Simulation summary

barium lead titanium oxide Ba4PbTi5O15 [P4/mmm, #123]
functional: PET-MAD-S 1.6 (machine-learned potential)
unit cell volume (Z = 1): 315.3 Å³
volume per atom: 12.61 Å³

platinum tin sulfide Pt16Sn16S15 [R3, #146]
functional: r²SCAN
unit cell volume (hexagonal axes): 2796 Å³
number of formula units Z: 3

ordered Sn0.5Ge0.5O2 [Cmmm, #65]
functional: PBEsol
unit cell volume (12 atoms): 129.5 Å³

AsBMo [Pmma, #51]
functional: r²SCAN
unit cell volume (6 atoms): 83.40 Å³

wurtzite BN
functional: PBE
unit cell volume (4 atoms): 23.86 Å³

fluorite-type Ga2Pt [Fm-3m, #225]
functional: PBE
unit cell volume: 217.0 Å³
number of formula units Z: 4
volume per atom: 18.08 Å³

Zn2STe [P3m1]
functional: SG4
unit cell volume: 280.5 Å³
number of atoms in the cell: 12

3R-CuLaO2
functional: r²SCAN+D4
unit cell volume (hexagonal axes, 12 atoms): 215.5 Å³

AgAl4IrNiPt [Pmmm, #47]
functional: HSE12s
unit cell volume: 111.2 Å³
number of atoms in the cell: 8

CuTiO2 [R3m]
functional: PBEsol
unit cell volume (hexagonal axes): 118.5 Å³
number of atoms in the cell: 12
volume per atom: 9.877 Å³

CaFSe [C2/m, #12]
functional: PBEsol+D3
unit cell volume (12 atoms): 242.5 Å³

ordered RbBSe2.25S0.75 [P1, #1]
functional: LDA
unit cell volume: 483.9 Å³
number of atoms in the cell: 20

alpha-cristobalite GeO2 [P41212]
functional: PBEsol+D3(BJ)
unit cell volume: 166.9 Å³
number of atoms in the cell: 12

calcium nickel cobalt carbide CaNiCoC2 [I-4m2, #119]
functional: HISS
unit cell volume (Z = 2): 112.1 Å³
volume per atom: 11.21 Å³

intermetallic WIrRh3Ni3 [P-4m2, #115]
functional: r²SCAN+rVV10
unit cell volume (Z = 1): 102.6 Å³

Al5As4Sb [Imm2]
functional: GFN1-xTB (tight binding)
unit cell volume: 446.8 Å³
number of formula units Z: 2

Mg3Y3CuGe2 [P-62m]
functional: PBEsol
unit cell volume (9 atoms): 188.3 Å³
volume per atom: 20.92 Å³

Na6OS8Si3 [P2_1/c, #14]
functional: HSEsol
unit cell volume: 1555 Å³
number of atoms in the cell: 72
volume per atom: 21.60 Å³

intermetallic RhPt3Zn4 [P4/mmm, #123]
functional: LDA
unit cell volume (Z = 1): 107.3 Å³
volume per atom: 13.41 Å³

AsS3Y4 [I4/mmm, #139]
functional: r²SCAN
unit cell volume (Z = 2): 352.6 Å³

Ge4Si4TaTi2Zr [C222, #21]
functional: optB88-vdW
unit cell volume: 391.0 Å³
number of atoms in the cell: 24

BHf2Se [R3m, #160]
functional: optB88-vdW
unit cell volume (hexagonal axes): 204.5 Å³
number of formula units Z: 3

intermetallic Ag5Ni4 [I4/mmm, #139]
functional: r²SCAN
unit cell volume: 257.2 Å³
number of formula units Z: 2

Co4Cu5Ni [P2/m]
functional: r²SCAN
unit cell volume: 112.1 Å³
number of atoms in the cell: 10